Simulation summary

formula, symmetry, theory, remark, result
PtPd, P-6m2, DFT (r2SCAN), -, unit cell volume 30.32 Å³; number of atoms in the cell 2; volume per atom 15.16 Å³
Ge3Si3C4, Imm2, DFT (r2SCAN), -, volume of the conventional unit cell 257.4 Å³; number of atoms in the cell 20
Cd2HgZn3O6, P3m1, MACE-MPA-0 (machine-learned potential), -, unit-cell volume 177.3 Å³; number of atoms in the cell 12
YMgAl, P-62m, SevenNet-0 (machine-learned potential), -, conventional cell volume (9 atoms) 210.1 Å³; volume per atom 23.34 Å³
AlInGa2Sb4, Pm, MACE-MPA-0 (machine-learned potential), -, conventional cell volume (8 atoms) 250.2 Å³; volume per atom 31.28 Å³
La2GaTe, P4/mmm, r²SCAN+rVV10, -, conventional cell volume 129.8 Å³; number of formula units Z 1; volume per atom 32.46 Å³
Ba5SrMo4O18, C2, hybrid DFT (HSE06), -, unit cell volume 820.4 Å³; number of atoms in the cell 56
LiCr3Mn2O8, R-3m, PBE+U, -, "conventional cell volume (hexagonal axes, Z = 3) 457.8 Å³"
Ba2SnPbO6, Fm-3m, SevenNet-l3i5 (machine-learned potential), -, volume of the unit cell 625.4 Å³; number of atoms in the cell 40
CaScPt2Zn, I-4m2, SevenNet-0 (machine-learned potential), -, volume of the conventional unit cell (10 atoms) 205.0 Å³
MgSc4Ir2, R-3m, DFT (r2SCAN), -, "unit-cell volume (hexagonal axes, Z = 3) 414.6 Å³"
1T-TaS2, P-3m1, DFT-LDA, -, cell volume V 53.96 Å³; number of atoms in the cell 3
RhPb2, Cmce, DFT (r2SCAN), -, volume of the unit cell (24 atoms) 558.4 Å³
NbSiC2, P3m1, DFT (PBE), -, conventional cell volume (Z = 2) 98.88 Å³
TaNbS6, P-1, r²SCAN+rVV10, -, volume of the conventional unit cell 305.9 Å³; number of formula units Z 2; volume per atom 19.12 Å³
Zn3MnTe4, P-43m, r²SCAN+rVV10, -, volume of the unit cell 231.1 Å³; number of atoms in the cell 8; volume per atom 28.89 Å³
Sc6GeTe3S2, C2, DFT (PBEsol), -, unit cell volume (Z = 2) 509.0 Å³
Hf3SnO8, Pmm2, DFT (PBE), -, conventional cell volume 137.4 Å³; number of formula units Z 1
Ga2AlB2P5, Cm, DFT (r2SCAN), -, unit cell volume 330.0 Å³; number of atoms in the cell 20; volume per atom 16.50 Å³
Rb2Au6SnGe, R3m, DFT (PBEsol), -, unit cell volume (hexagonal axes) 768.3 Å³; number of atoms in the cell 30; volume per atom 25.61 Å³
In3Ga3AsN5, Pm, GFN1-xTB (tight binding), -, cell volume V (24 atoms) 405.0 Å³; volume per atom 16.88 Å³
MnP-type platinum monogermanide, -, SevenNet-0 (machine-learned potential), -, conventional cell volume 134.9 Å³; number of formula units Z 4
zinc-blende BP, F-43m, DFT (r2SCAN), -, volume of the conventional unit cell (Z = 4) 93.43 Å³
MoBeB4, P-6m2, DFT (r2SCAN), -, unit cell volume (6 atoms) 49.74 Å³
InSb2Te4, R-3m, r²SCAN+rVV10, -, unit-cell volume (hexagonal axes) 666.5 Å³; number of atoms in the cell 21
NaCaBiSe3, Cc, r²SCAN+rVV10, -, cell volume V (24 atoms) 629.8 Å³; volume per atom 26.24 Å³
gallium(III) bromide, P21/c, RPBE, it relaxed far from the starting structure, unit cell volume 897.1 Å³; number of formula units Z 4
RbAgCu2Br4, I222, r²SCAN+rVV10, -, unit cell volume 457.4 Å³; number of atoms in the cell 16; volume per atom 28.59 Å³
WCo, Pm-3m, SevenNet-0 (machine-learned potential), not the ground state, unit-cell volume (Z = 1) 27.43 Å³
AuSn3Se2, P-3m1, r²SCAN+rVV10, -, unit cell volume (Z = 1) 148.1 Å³
Ba2SrPb2Nb4O15, P3m1, hybrid DFT (HSE06), -, unit-cell volume 330.7 Å³; number of atoms in the cell 24
HfMo3, Immm, hybrid DFT (HSE06), -, unit cell volume (8 atoms) 132.9 Å³; volume per atom 16.62 Å³